First-principles data

compound  space group  method  remark  magnetic moment per atom [Bohr magnetons per atom]
O5W2  No. 15  r²SCAN+U  -  0.00
InSe2Tl  No. 194  r²SCAN  -  0.00
Mg3ZnSe4  Cm  HSEsol  -  0.00
AlF5Sn  No. 74  r²SCAN+rVV10  -  0.00
ZnCN2  I-42d  r²SCAN  -  0.00
RhSi3Tm  No. 129  r²SCAN  4f moments left out  0.00
Li3Pt2  R-3m  GGA-PBE  -  0.00
AuCl  No. 141  r²SCAN+rVV10  -  0.00
PdReTa2  No. 123  GGA-PBE  -  0.00
KN3O2Si3  No. 146  r²SCAN  -  0.00
GeLa3Se3Sr  No. 221  r²SCAN  -  0.00
Co3Ni7Si2  P-3m1  r²SCAN  -  0.00
Lu4O4TeSe  P4/mmm  rev-vdW-DF2  -  0.00
Li11Rb2Se6  No. 160  r²SCAN  -  0.00
Ag2CuSbTe4  I-42m  r²SCAN  -  0.00
AgCl2Cs  No. 63  HSE06+D3  -  0.00
LuO6SbSr2  No. 148  HSE06  -  0.00
NiHfSe2  P3m1  r²SCAN+rVV10  -  0.00
AlMn2NaO6  No. 146  r²SCAN  -  0.00
TaO2  C2221  r²SCAN+rVV10  -  0.00
AlNiTi  No. 63  r²SCAN  -  0.35
In2SSe2  No. 109  HSEsol  -  0.00
HfZrTc  I4mm  r²SCAN  the magnetic order is undecided  0.00
Cs2Hg3O10Te2  No. 12  r²SCAN  -  0.00